| Compound | Symmetry | System | Method | Vertical relaxation of surface rhodium (negative towards the centre of the slab) [Å] |
|---|---|---|---|---|
| LaRh3Si2 | Imma | (110) surface plane, outermost layer half a plane of Rh, subsurface Si | DFT-r2SCAN | -0.33 |